CdCu2S2SnTe2 (Fmm2) was studied in r2SCAN+rVV10, where its unit cell volume equals 801.9 Å³, its number of atoms in the cell equals 32 and its volume per atom equals 25.06 Å³.
La4NiZr2N7 (Immm) was studied in DFT-r2SCAN, where its cell volume V equals 464.8 Å³, its number of atoms in the cell equals 28 and its volume per atom equals 16.60 Å³.
Within DFT-r2SCAN, N38Ti31 (P-4m2) is found to have a cell volume of 788.7 Å³, a number of atoms in the cell of 69 and a volume per atom of 11.43 Å³.
Al2CuNi2 (P3m1) was studied in DFT-PBE, where its unit-cell volume (5 atoms) equals 67.37 Å³.
MnAl6Ge2 (P-62m) was studied in DFT-PBEsol, where its unit cell volume (Z = 1) equals 141.7 Å³.
CoIrNiTa (Pmmm) was studied in DFT (LDA), where its cell volume (4 atoms) equals 49.96 Å³.
Ta5VCoSb (Pmm2) was studied in r2SCAN+rVV10, where its volume of the unit cell (Z = 1) equals 133.9 Å³ and its volume per atom equals 16.74 Å³.
Within rev-vdW-DF2, As2CaZn2 (P-3m1) is found to have a conventional cell volume of 104.1 Å³ and a number of formula units Z of 1.
Within r2SCAN+rVV10, S2Sr3Te (P-3m1) is found to have a unit cell volume (Z = 1) of 181.4 Å³.
Within DFT-r2SCAN, Al3Co4Si (P4/mmm) is found to have a cell volume V of 88.72 Å³ and a number of formula units Z of 1.
Within DFT-r2SCAN, Cu5O4Sc (P2_1/c) is found to have a unit cell volume of 977.6 Å³ and a number of formula units Z of 8.
Within DFT (LDA), Al2GaHf (I4/mmm) is found to have a unit-cell volume (8 atoms) of 130.4 Å³.
Within PET-OMAD-S (machine-learned potential), CoNiSi4 (R-3m) is found to have a unit cell volume (hexagonal axes, 18 atoms) of 228.0 Å³.
Within r2SCAN+rVV10, BClS (P6_3mc) is found to have a unit cell volume of 100.1 Å³, a number of atoms in the cell of 6 and a volume per atom of 16.69 Å³.
AsK3Se11Ta2 (Cc) was studied in PBE+D3, where its unit cell volume equals 1829 Å³ and its number of atoms in the cell equals 68.
SSe6Sn8Te (Cmmm) was studied in PET-OMAD-S (machine-learned potential), where its conventional cell volume (32 atoms) equals 848.5 Å³.
Within PET-OMAD-S (machine-learned potential), Bi2CuSn (I-42d) is found to have a volume of the unit cell of 509.7 Å³ and a number of atoms in the cell of 16.
Within DFT (LDA), CsLiNaP (R3m) is found to have a volume of the unit cell (hexagonal axes, Z = 3) of 338.2 Å³ and a volume per atom of 28.18 Å³.
orthorhombic barium dihydride was studied in rev-vdW-DF2, where its unit cell volume equals 217.1 Å³ and its number of atoms in the cell equals 12.
Ba2Cu2Hg (R-3m) was studied in DFT-r2SCAN, where its unit cell volume (hexagonal axes, 15 atoms) equals 467.7 Å³ and its volume per atom equals 31.18 Å³.
NaSbSe2 (Fd-3m) was studied in r2SCAN+rVV10, where its unit cell volume (Z = 16) equals 1617 Å³.
caesium silver bismuth chloride double perovskite was studied in SevenNet-l3i5 (machine-learned potential), where its unit cell volume (Z = 4) equals 1318 Å³ and its volume per atom equals 32.94 Å³.
MoN5W4 (P-6m2) was studied in MACE-MPA-0 (machine-learned potential), where its volume of the conventional unit cell equals 98.62 Å³ and its number of atoms in the cell equals 10.
As4CrMo (Cm) was studied in DFT-r2SCAN, where its conventional cell volume equals 201.2 Å³, its number of formula units Z equals 2 and its volume per atom equals 16.77 Å³.